Computed values

1. kyawthuite (bismuth antimonate) (space group C2/c): r2SCAN second-order elastic constant C44 104 GPa, second-order elastic constant C55 75.0 GPa, second-order elastic constant C66 51.5 GPa, second-order elastic constant C15 -35.7 GPa, second-order elastic constant C25 -4.3 GPa, second-order elastic constant C35 -62.6 GPa
2. Ca2RuIrO6 (space group C2/m): r2SCAN second-order elastic constant C46 2.5 GPa
3. Y2TaB6 (space group P6/mmm): r2SCAN second-order elastic constant C11 414 GPa, second-order elastic constant C12 61.3 GPa, second-order elastic constant C13 120 GPa, second-order elastic constant C33 380 GPa, second-order elastic constant C44 212 GPa
4. LuMn2Ge2 (space group I4/mmm): r2SCAN second-order elastic constant C11 128 GPa, second-order elastic constant C12 52.1 GPa, second-order elastic constant C13 51.9 GPa, second-order elastic constant C33 180 GPa, second-order elastic constant C44 59.2 GPa, second-order elastic constant C66 56.6 GPa
5. YWO4 (space group C2): r2SCAN+U second-order elastic constant C44 61.5 GPa, second-order elastic constant C55 90.4 GPa, second-order elastic constant C66 73.7 GPa, second-order elastic constant C15 -4.2 GPa, second-order elastic constant C25 -9.8 GPa, second-order elastic constant C35 -17.2 GPa
6. Zr5Ge2Bi2 (space group Cmce): r2SCAN second-order elastic constant C44 42.2 GPa, second-order elastic constant C55 58.6 GPa, second-order elastic constant C66 8.5 GPa
7. CsWSbO6 (space group Ima2): r2SCAN second-order elastic constant C11 241 GPa, second-order elastic constant C12 67.1 GPa, second-order elastic constant C13 61.4 GPa, second-order elastic constant C22 236 GPa, second-order elastic constant C23 94.4 GPa, second-order elastic constant C33 174 GPa
8. C18H20MnN4O6S2 (space group P-1): r2SCAN+rVV10 second-order elastic constant C11 27.9 GPa, second-order elastic constant C12 20.9 GPa, second-order elastic constant C13 19.6 GPa, second-order elastic constant C22 67.9 GPa, second-order elastic constant C23 31.6 GPa, second-order elastic constant C33 26.6 GPa
9. La2Pd9Bi (space group P4/mmm): r2SCAN second-order elastic constant C11 180 GPa, second-order elastic constant C12 93.6 GPa, second-order elastic constant C13 101 GPa, second-order elastic constant C33 175 GPa, second-order elastic constant C44 52.1 GPa, second-order elastic constant C66 44.0 GPa
10. Ba3Pd3Ga (space group C2/m): r2SCAN second-order elastic constant C44 15.7 GPa, second-order elastic constant C55 16.2 GPa, second-order elastic constant C66 9.5 GPa, second-order elastic constant C15 0.9 GPa, second-order elastic constant C25 1.1 GPa, second-order elastic constant C35 -4.2 GPa
11. C12H14N4O3 (space group P-1): r2SCAN+rVV10 second-order elastic constant C24 0.2 GPa, second-order elastic constant C25 0.4 GPa, second-order elastic constant C26 2.3 GPa, second-order elastic constant C34 -2.0 GPa, second-order elastic constant C35 1.2 GPa, second-order elastic constant C36 1.1 GPa
12. UP2O7 (space group P1): r2SCAN+U second-order elastic constant C44 20.1 GPa, second-order elastic constant C55 22.0 GPa, second-order elastic constant C66 19.9 GPa, second-order elastic constant C14 0.6 GPa, second-order elastic constant C15 -1.7 GPa, second-order elastic constant C16 2.0 GPa
13. Mg4MnTe4Se (space group I-4): r2SCAN+rVV10 second-order elastic constant C11 56.3 GPa, second-order elastic constant C12 32.3 GPa, second-order elastic constant C13 36.3 GPa, second-order elastic constant C33 52.4 GPa, second-order elastic constant C44 19.4 GPa, second-order elastic constant C66 15.3 GPa
14. Zr2Mn3Ir (space group R-3m): r2SCAN second-order elastic constant C11 225 GPa, second-order elastic constant C12 70.6 GPa, second-order elastic constant C13 69.8 GPa, second-order elastic constant C33 290 GPa, second-order elastic constant C44 102 GPa, second-order elastic constant C14 13.9 GPa
15. HfTi3 (space group Pmmn): r2SCAN second-order elastic constant C44 48.5 GPa, second-order elastic constant C55 53.1 GPa, second-order elastic constant C66 51.6 GPa
16. Na5GeP3 (space group P21/c): r2SCAN second-order elastic constant C46 -0.8 GPa
17. Zr3ZnO (space group Cmcm): r2SCAN second-order elastic constant C44 65.2 GPa, second-order elastic constant C55 91.9 GPa, second-order elastic constant C66 120 GPa
18. CuCrW2O8 (space group C2/c): r2SCAN+U second-order elastic constant C44 76.4 GPa, second-order elastic constant C55 76.4 GPa, second-order elastic constant C66 63.3 GPa, second-order elastic constant C15 8.5 GPa, second-order elastic constant C25 5.6 GPa, second-order elastic constant C35 14.0 GPa
19. Sr2GaSi (space group P2_1/m): r2SCAN second-order elastic constant C44 36.8 GPa, second-order elastic constant C55 24.4 GPa, second-order elastic constant C66 29.0 GPa, second-order elastic constant C15 3.1 GPa, second-order elastic constant C25 0.2 GPa, second-order elastic constant C35 0.9 GPa
20. Ca3LaP3 (space group P2_13): r2SCAN second-order elastic constant C11 114 GPa, second-order elastic constant C12 24.7 GPa, second-order elastic constant C44 26.9 GPa
21. LaCoSn2Bi (space group P4/mmm): r2SCAN+rVV10 second-order elastic constant C11 156 GPa, second-order elastic constant C12 41.8 GPa, second-order elastic constant C13 47.1 GPa, second-order elastic constant C33 98.5 GPa, second-order elastic constant C44 29.3 GPa, second-order elastic constant C66 40.8 GPa
22. La3Pt4Ga2 (space group C2/m): r2SCAN second-order elastic constant C46 -3.6 GPa
23. La3CuSiSe7 (space group P6_3): r2SCAN+rVV10 second-order elastic constant C11 103 GPa, second-order elastic constant C12 34.8 GPa, second-order elastic constant C13 41.3 GPa, second-order elastic constant C33 94.0 GPa, second-order elastic constant C44 31.2 GPa
24. MoSBr (space group F-43m): r2SCAN second-order elastic constant C11 95.6 GPa, second-order elastic constant C12 39.8 GPa, second-order elastic constant C44 43.9 GPa
25. LaIn(PO4)2 (space group P-3): r2SCAN second-order elastic constant C15 -5.1 GPa
26. In2Se3 (space group R-3c): r2SCAN+rVV10 second-order elastic constant C11 106 GPa, second-order elastic constant C12 63.7 GPa, second-order elastic constant C13 46.5 GPa, second-order elastic constant C33 98.9 GPa, second-order elastic constant C44 15.1 GPa, second-order elastic constant C14 1.0 GPa
27. Pd2O2F3 (space group C2/c): r2SCAN second-order elastic constant C11 213 GPa, second-order elastic constant C12 96.1 GPa, second-order elastic constant C13 83.8 GPa, second-order elastic constant C22 146 GPa, second-order elastic constant C23 93.5 GPa, second-order elastic constant C33 158 GPa
28. BaNiGa (space group C2/m): r2SCAN+rVV10 second-order elastic constant C11 71.1 GPa, second-order elastic constant C12 44.9 GPa, second-order elastic constant C13 10.9 GPa, second-order elastic constant C22 81.1 GPa, second-order elastic constant C23 6.2 GPa, second-order elastic constant C33 9.2 GPa
29. RbIn(SeO3)2 (space group Pnma): r2SCAN second-order elastic constant C11 54.7 GPa, second-order elastic constant C12 32.1 GPa, second-order elastic constant C13 22.7 GPa, second-order elastic constant C22 133 GPa, second-order elastic constant C23 23.2 GPa, second-order elastic constant C33 31.8 GPa
30. La6As3TeSe2 (space group C2/m): r2SCAN+rVV10 second-order elastic constant C46 -10.8 GPa
31. Sc2AlCrS6 (space group R3): r2SCAN second-order elastic constant C11 149 GPa, second-order elastic constant C12 69.6 GPa, second-order elastic constant C13 63.7 GPa, second-order elastic constant C33 138 GPa, second-order elastic constant C44 44.1 GPa, second-order elastic constant C14 -2.9 GPa
32. NdNiSn (space group Pnma): r2SCAN second-order elastic constant C11 135 GPa, second-order elastic constant C12 42.5 GPa, second-order elastic constant C13 69.1 GPa, second-order elastic constant C22 140 GPa, second-order elastic constant C23 82.3 GPa, second-order elastic constant C33 99.4 GPa